{"formula": "Cs2Se3", "sg": "Cmc21", "xc": "r2SCAN+rVV10 and r2SCAN", "strongest infrared line [cm-1]": 240, "strongest infrared line's intensity [km/mol]": 131, "total infrared intensity [km/mol]": 306, "highest polar longitudinal frequency [cm-1]": 253}
{"formula": "V2AlC MAX phase", "sg": "P63/mmc", "case": "(10-10) surface", "xc": "r2SCAN", "remark": "on (10−10), next to V", "barrier to splitting gaseous NH3 in r2SCAN [eV]": 0.08, "barrier to splitting adsorbed NH3 in r2SCAN [eV]": 1.10, "transition-state energy for splitting NH3 in r2SCAN [eV]": 0.082}
{"formula": "HfSn2", "sg": "P6222", "xc": "r2SCAN", "density [g/cm³]": 10.35, "energy above competing phases [meV/atom]": -2, "cohesive energy [eV/atom]": 4.56, "states at Fermi level [per eV per atom]": 0.38}
{"formula": "Ca4Nb2O9", "sg": "P1, triclinic", "xc": "r2SCAN", "distance to the next valence band [eV]": 0.05}
{"formula": "C11H16N2O6Zn", "sg": "P1", "case": "electrons", "xc": "HSE06+SOC", "remark": "The electrons are so heavy that they may hop rather than move in bands, which the calculation assumes", "highest power factor over relaxation time (300 K) [×10¹⁰ W/(m K² s)]": 6.3, "highest power factor over relaxation time (600 K) [×10¹⁰ W/(m K² s)]": 5.3, "highest power factor over relaxation time (900 K) [×10¹⁰ W/(m K² s)]": 4.2}
{"formula": "KAlB14", "sg": "Imma, orthorhombic", "xc": "r2SCAN", "computed band gap [eV]": 2.2}
{"formula": "Hg6SnP4Cl6", "sg": "P2_13, cubic", "xc": "r2SCAN", "elastic constant (C11) [GPa]": 82.0, "elastic constant (C12) [GPa]": 28.1, "elastic constant (C44) [GPa]": 14.4}
{"formula": "wurtzite ZnO", "case": "sodium-vacancy pair (NaZn–VZn)", "xc": "PBE0", "remark": "a level of Na_Zn may be missing", "binding energy (positive if they attract) (Na_Zn(-1) + v_Zn(-1) → Na_Zn–v_Zn(-2)) [eV]": -0.03, "binding energy (positive if they attract) (Na_Zn(-1) + v_Zn(-2) → Na_Zn–v_Zn(-3)) [eV]": -0.77}
{"formula": "vertical Bi2Te2Se/antimonene heterostructure of monolayers", "xc": "HSE06 with r2SCAN's spin-orbit shift", "remark": "unreliable, as it has next to no gap", "computed lower sheet's gap [eV]": 1.47}
{"formula": "zircon-type DyVO4", "case": "electrons in the conduction band", "xc": "HSE06", "Seebeck coefficient at 300 K (doping 1e+18 per cm³) [μV/K]": -507, "Seebeck coefficient at 300 K (doping 1e+19 per cm³) [μV/K]": -311, "Seebeck coefficient at 300 K (doping 1e+20 per cm³) [μV/K]": -134, "Seebeck coefficient at 300 K (doping 1e+21 per cm³) [μV/K]": -35}
{"formula": "SrLaZn2", "sg": "P4/mmm, tetragonal", "xc": "r2SCAN", "plasma frequency [eV]": 3.56, "rms Fermi velocity [×10⁵ m/s]": 4.54, "resistivity times mean free path [×10⁻¹⁶ Ω m²]": 19.9, "lowest plasma frequency [eV]": 3.33, "highest plasma frequency [eV]": 3.98, "resistivity times mean free path along best axis [×10⁻¹⁶ Ω m²]": 17.1}
{"formula": "CuPtPS2", "sg": "Cmc2_1, orthorhombic", "xc": "r2SCAN+SOC", "remark": "The undoped crystal's own electrons and holes change the coefficient by 10 μV/K or more up to 10¹⁹ per cm³ at 300 K, up to 10¹⁹ at 600 K and up to 10²⁰ at 900 K, and the second set's often at heavier doping and lower temperature too. Those values, of which some even have their sign reversed, hang on the gap, and on giving electrons and holes the same relaxation time. r2SCAN usually makes a gap too narrow. HSE06 gives these bands a gap of 0.71 eV", "undoped Seebeck coefficient (300 K) [μV/K]": -51, "undoped Seebeck coefficient (600 K) [μV/K]": -25, "undoped Seebeck coefficient (900 K) [μV/K]": -25}